Computed values

Formula & Space group & Case & Functional & Remark & Result \\
\hline
ZnC$_{6}$H$_{2}$O$_{4}$N$_{2}$·2H$_{2}$O & #2 & S on the O site, crystallographic site 2i, (x, y, z) = (0.34, 0.63, 0.32) & r2SCAN+rVV10 with HSE06 band edges & - & ε(+/0) − E$_{v}$ 1.14 eV; E$_{c}$ − ε(+/0) 2.47 eV \\
Hf$_{3}$O$_{8}$Si & #121 & Nb on the Hf site, Wyck. 4d, x/a = 0, y/b = 0.5, z/c = 0.25 & HSE06 & - & ε(+/0) − E$_{v}$ 3.67 eV; E$_{c}$ − ε(+/0) 2.64 eV; ε(0/−) − E$_{v}$ 4.41 eV; E$_{c}$ − ε(0/−) 1.91 eV; ε(−/3−) − E$_{v}$ 6.02 eV; E$_{c}$ − ε(−/3−) 0.29 eV \\
amorphous gallium-oxygen (40 at.% Ga and 60 at.% O) & - & Ti on the Ga site, site-to-site average & HSE06 & this method failed its lab check; a learned potential made the glass; only 1 of 6 sites gave a value & ε(0/−) − E$_{v}$ 4.94 eV; E$_{c}$ − ε(0/−) -1.08 eV \\
BaIn$_{2}$La$_{2}$O$_{7}$ & #136 & O vacancy, crystallographic position 8j, x/a = 0.31, y/b = 0.31, z/c = 0.29 & HSE06 & further charges may be stable & ε(2+/+) − E$_{v}$ 2.88 eV; E$_{c}$ − ε(2+/+) 1.20 eV; ε(+/0) − E$_{v}$ 3.33 eV; E$_{c}$ − ε(+/0) 0.76 eV \\